First-principles data

CdHg3Sn2Si2P8 [C2] was studied in r2SCAN meta-GGA, where its cell volume equals 748.1 Å³, its number of formula units Z equals 2 and its volume per atom equals 23.38 Å³.
Within r2SCAN meta-GGA, NiLa₂Sb₂ [No. 194] is found to have a unit cell volume (Z = 2) of 281.7 Å³.
Within r2SCAN+rVV10, Ag₂Cs₃H₄Br₄F₅ [No. 111] is found to have a volume of the unit cell (Z = 2) of 817.9 Å³.
TlRbBr₃ [No. 5] was studied in r2SCAN+rVV10, where its cell volume (Z = 8) equals 1311 Å³.
Within rigid-ion Morse (force field), ZrGeO4 [P21/c] is found to have a cell volume V of 132.2 Å³, a number of atoms in the cell of 12 and a volume per atom of 11.01 Å³.
Within rev-vdW-DF2, SnGeS₂ [No. 11] is found to have a cell volume V (8 atoms) of 183.0 Å³ and a volume per atom of 22.87 Å³.
AlBaGeF [No. 129] was studied in DFT-LDA, where its volume of the unit cell equals 167.5 Å³ and its number of formula units Z equals 2.
Pb6CdSTe6 [R3m] was studied in HSE06 hybrid DFT, where its unit cell volume (hexagonal axes) equals 1358 Å³ and its number of formula units Z equals 3.